C14H11LiO4 (space group P-1, No. 2), Cl incorporated on the O sublattice, Wyckoff 2i, x = 0.34, y = 0.28, z = 0.1, at equilibrium with the decomposition phases by r2SCAN+rVV10 with HSE06 band edges -> formation energy with the Fermi level at midgap 2.21 eV
zircon-type ScAsO4, antisite As on the Sc sublattice, under the most favorable growth conditions for the defect by r2SCAN with HSE06 band edges (remark: further charges may be stable) -> formation energy with the Fermi level at midgap 1.50 eV
B1 O3 Sb1 Sr3 (space group P6_3/mmc, No. 194), B-site vacancy, under the most favorable growth conditions for the defect by r2SCAN with HSE06 band edges -> formation energy with the Fermi level at midgap 4.97 eV
C1 Ca5 O11 Si2 (space group P2_1/c, No. 14), As incorporated on the Si sublattice, Wyckoff 4e, fractional coordinates (0.1, 0.25, 0.03), defect formation energy minimized over allowed chemical potentials by r2SCAN with HSE06 band edges (remark: further charges may be stable) -> formation energy with the Fermi level at midgap 0.32 eV
CdZn3Se4 (space group P-4m2), Li on Cd's site, in the growth that favours it most by r2SCAN+rVV10 with HSE06 band edges -> formation energy with the Fermi level at midgap -0.06 eV
chalcopyrite CuGaTe2 (space group I-42d), Ga on Cu's site, in the growth that favours it most by r2SCAN+rVV10 with HSE06 band edges (remark: further charges may be stable) -> formation energy with the Fermi level at midgap 1.61 eV
SbO(AsO4) (space group P212121), interstitial H, in the growth that favours it most by r2SCAN with HSE06 band edges (remark: further charges may be stable) -> formation energy with the Fermi level at midgap -0.48 eV
ordered Mg0.25Hg0.25Cd0.5S (space group I-42m, No. 121), Al incorporated on the Mg sublattice, under the most favorable growth conditions for the defect by r2SCAN+rVV10 with HSE06 band edges -> formation energy with the Fermi level at midgap -0.45 eV